Calculated properties

formula	space group	case	functional	electronic contribution to the dielectric constant as entered in AMSET
tetragonal Cd2SbBr	I-42d	-	perturbation theory (r²SCAN)	7.2
Bi4CdTe7	P-3m1	-	perturbation theory (r²SCAN)	22.0
hexagonal AlSe	P6_3/mmc	temperature: 600, bands: hse06, carriers: holes, doping: 19	perturbation theory (r²SCAN)	5.9
chalcopyrite ZnSnAs2	I-42d	-	perturbation theory (r²SCAN)	13.7